Computed values

With r²SCAN+rVV10, we obtain for Cl$_6$Cs$_3$Ru (C2/m) a total magnetic moment per atom of 0.10 Bohr magnetons per atom.
Calculations on Ba$_5$O$_6$Sr (C2/m) with DFT (r2SCAN) yield a maximum phonon frequency of 418 cm^-1, a frequency of the highest longitudinal optical (LO) mode at the Γ point of 418 cm^-1, an average phonon frequency of 168 cm^-1, a first-moment Debye temperature of 323 K, a largest phonon DOS gap of 0 cm^-1 and a vibrational energy at 0 K of 31.3 meV per atom.
Calculations on Cl$_3$IW (C2/c) with hybrid DFT (HSE06) yield a calculated direct band gap of 1.26 eV.
With DFT (r2SCAN), we obtain for a neutral vacancy on the oxygen sublattice in post-perovskite CaIrO$_3$ (8f (0, 0.37, 0.55), under oxygen-rich growth conditions) an unrelaxed defect formation energy of 4.01 eV and a change in total magnetization of 0.4 μ_B.